{"formula": "Ba3In8Mg3", "sg": "Immm, No. 71", "xc": "DFT (r2SCAN)", "shortest In–In bond length [Å]": 2.99, "shortest Mg–In distance [Å]": 3.02, "shortest Ba–In distance [Å]": 3.58}
{"formula": "Ta7Fe6", "sg": "R-3m", "xc": "DFT (r2SCAN)", "shortest Fe–Fe bond length [Å]": 2.43, "shortest Ta–Fe distance [Å]": 2.58, "shortest Ta–Ta bond length [Å]": 2.61}